[DFT (r2SCAN)] Sr3Cu2O4F2 in I4/mmm: stiffness coefficient c11 = 220 GPa, stiffness coefficient c12 = 82.9 GPa, stiffness coefficient c13 = 49.4 GPa, stiffness coefficient c33 = 171 GPa, stiffness coefficient c44 = 24.9 GPa, stiffness coefficient c66 = 77.7 GPa
[DFT (r2SCAN)] triclinic Pr2Mo4O15 in P-1, triclinic: stiffness coefficient c45 = 0.2 GPa, stiffness coefficient c46 = 0.5 GPa, stiffness coefficient c56 = 5.3 GPa
[r²SCAN+rVV10] triclinic CaPO3F·2H2O in P-1, triclinic: stiffness coefficient c44 = 11.7 GPa, stiffness coefficient c55 = 26.7 GPa, stiffness coefficient c66 = 24.9 GPa, stiffness coefficient c14 = -4.8 GPa, stiffness coefficient c15 = -4.7 GPa, stiffness coefficient c16 = 13.2 GPa
[r²SCAN+rVV10] C6H16Br6N4O4Re in P-1: stiffness coefficient c11 = 38.1 GPa, stiffness coefficient c12 = 12.9 GPa, stiffness coefficient c13 = 12.0 GPa, stiffness coefficient c22 = 35.1 GPa, stiffness coefficient c23 = 10.2 GPa, stiffness coefficient c33 = 21.0 GPa
[r²SCAN+U] La5CoRe3O16 in P-1: stiffness coefficient c24 = -1.3 GPa, stiffness coefficient c25 = 6.7 GPa, stiffness coefficient c26 = -8.8 GPa, stiffness coefficient c34 = -4.4 GPa, stiffness coefficient c35 = 2.8 GPa, stiffness coefficient c36 = -12.0 GPa
[r²SCAN+rVV10] C8H6O5Pb in P21/c: stiffness coefficient c46 = -3.6 GPa
[r²SCAN+rVV10] triclinic C8H26Br6O4S4Te in P-1, triclinic: stiffness coefficient c45 = 0.5 GPa, stiffness coefficient c46 = 0.0 GPa, stiffness coefficient c56 = -0.7 GPa
[r²SCAN+rVV10] triclinic C15H15Br2Cu2N3O3 in P-1, triclinic: stiffness coefficient c45 = 0.2 GPa, stiffness coefficient c46 = -1.5 GPa, stiffness coefficient c56 = 0.8 GPa
[DFT (r2SCAN)] cubic PrV2Al20 in Fd-3m, cubic: stiffness coefficient c11 = 176 GPa, stiffness coefficient c12 = 60.6 GPa, stiffness coefficient c44 = 67.7 GPa
[r²SCAN+rVV10] monoclinic C9H16O5Si2 in C2/c, monoclinic: stiffness coefficient c44 = 3.4 GPa, stiffness coefficient c55 = 6.9 GPa, stiffness coefficient c66 = 8.7 GPa, stiffness coefficient c15 = -2.6 GPa, stiffness coefficient c25 = 1.2 GPa, stiffness coefficient c35 = 4.1 GPa
[DFT (r2SCAN)] Sc3RhIr2 in P-3m1: stiffness coefficient c11 = 269 GPa, stiffness coefficient c12 = 123 GPa, stiffness coefficient c13 = 118 GPa, stiffness coefficient c33 = 275 GPa, stiffness coefficient c44 = 66.4 GPa, stiffness coefficient c14 = -7.5 GPa
[DFT (r2SCAN)] SrLaON in P4/mmm: stiffness coefficient c11 = 209 GPa, stiffness coefficient c12 = 75.9 GPa, stiffness coefficient c13 = 61.8 GPa, stiffness coefficient c33 = 194 GPa, stiffness coefficient c44 = 64.6 GPa, stiffness coefficient c66 = 65.1 GPa